At the rVV10 level, As2SeTe2 in R-3m shows a unit-cell volume (hexagonal axes) of 418.5 Å³ and a number of atoms in the cell of 15.
According to LDA, Mg₂GePBr₃ in P4/mmm has a unit cell volume of 155.6 Å³ and a number of atoms in the cell of 7.
At the PBEsol level, SrCuBiF in P4/nmm shows a cell volume (8 atoms) of 169.2 Å³.
At the LDA level, RuPt in P4/mmm shows a conventional cell volume of 27.76 Å³ and a number of atoms in the cell of 2.
According to r2SCAN, C in Fd-3m has a unit cell volume of 45.21 Å³, a number of atoms in the cell of 8 and a volume per atom of 5.651 Å³.
According to vdW-DF2, AlB2P3 in Cmc21 has a cell volume of 370.5 Å³ and a number of atoms in the cell of 24.
At the MACE-MPA-0 (machine-learned potential) level, KAlSnO₄ in P31c shows a unit-cell volume (Z = 2) of 258.4 Å³.
At the r2SCAN+rVV10 level, C₁₃H₁₀ClNO₃S in P-1 shows a volume of the conventional unit cell of 596.8 Å³ and a number of formula units Z of 2.
At the MACE-MPA-0 (machine-learned potential) level, Ga₅BiAl₂O₁₂ in R3 shows a cell volume V (hexagonal axes) of 622.6 Å³ and a number of formula units Z of 3.
At the r2SCAN level, face-centered cubic Ta shows a volume of the conventional unit cell of 74.87 Å³ and a number of atoms in the cell of 4.
According to r2SCAN, RbAg₂As in P4/nmm has a volume of the conventional unit cell (8 atoms) of 234.0 Å³.
According to OFR2, Ti₂TaMo₃ in Cmmm has a conventional cell volume of 190.1 Å³ and a number of atoms in the cell of 12.
At the r2SCAN level, Ta₇Mo in C2/m shows a volume of the unit cell (Z = 2) of 283.4 Å³.
According to r2SCAN, Ti₂Fe₄GeSi in P4/mmm has a unit cell volume of 92.00 Å³ and a number of formula units Z of 1.
According to PBEsol, Sn₂Si₅C in P-42m has a unit-cell volume of 160.1 Å³, a number of formula units Z of 1 and a volume per atom of 20.02 Å³.
According to r2SCAN+rVV10, BaThBr₆ in Pmma has a volume of the conventional unit cell of 496.6 Å³ and a number of atoms in the cell of 16.
At the PBEsol level, Cu₃Fe₂Co in Pm shows a volume of the conventional unit cell of 66.90 Å³ and a number of atoms in the cell of 6.
According to r2SCAN+rVV10, ScGaN2 in P3m1 has a cell volume V of 46.48 Å³ and a number of atoms in the cell of 4.
According to SevenNet-0 (machine-learned potential), CaSrHf2O6 in P4/mmm has a cell volume of 140.2 Å³ and a number of formula units Z of 1.
According to r2SCAN, YTaN₂ in P6₃/mmc has a cell volume (Z = 2) of 96.40 Å³.
At the r2SCAN level, AgAl3As2Se2 in P-4m2 shows a unit cell volume (8 atoms) of 190.4 Å³ and a volume per atom of 23.80 Å³.
At the PBEsol level, Co₅NiCu₄ in P3m1 shows a unit-cell volume of 107.6 Å³ and a number of formula units Z of 1.
At the SevenNet-0 (machine-learned potential) level, Cs₂GeSeTe in P2₁/m shows a unit cell volume of 459.8 Å³ and a number of atoms in the cell of 10.
According to r2SCAN, ZrRhGe in P-62m has a conventional cell volume (Z = 3) of 149.7 Å³.
According to r2SCAN, Hf₂NbTl in Cmcm has a cell volume V of 333.0 Å³ and a number of formula units Z of 4.
At the vdW-DF-cx level, LiSmSi in P-62m shows a cell volume of 186.7 Å³ and a number of atoms in the cell of 9.
At the PBEsol level, V3Pb in P63/mmc shows a conventional cell volume (Z = 2) of 125.3 Å³.
According to r2SCAN, La2Y3Sb3As in P63/mcm has a unit cell volume of 515.3 Å³ and a number of formula units Z of 2.
At the MS-B86bl level, Ti₂HfN₃ in Immm shows a cell volume of 124.0 Å³, a number of formula units Z of 2 and a volume per atom of 10.33 Å³.
According to r2SCAN, CsRbZnO2 in C2/m has a unit cell volume (20 atoms) of 502.0 Å³.
According to PBE, PdCu₂AuSn₂ in I4mm has a unit cell volume (Z = 2) of 215.4 Å³.
At the BEEF-vdW level, ZrOsGe in P-62m shows a unit cell volume of 152.1 Å³ and a number of atoms in the cell of 9.